DFT results

crystal  symmetry  system  functional  result
KEuMnH6  F-43m  -  DFT (r2SCAN)  energy above the convex hull 31 meV/atom; cohesive energy of the solid 2.59 eV atom⁻¹; ρ 3.87 g/cm3
AlSb₀.₄₉₁As₀.₅₀₉  #216  random alloy  r2SCAN+rVV10  formation enthalpy -0.40 eV atom⁻¹
PaHI₆  #12  -  DFT (r2SCAN)  bandgap (r2SCAN, SOC not included) 1.28 eV
rubidium sodium actinium chloride RbNa₂AcCl₆  #146  -  r2SCAN+rVV10  average volume per atom 29.4 Å3/atom